- Co2C (P-31m, #162): PET-OMat-S (machine-learned potential) cell volume V 81.94 Å³, number of atoms in the cell 9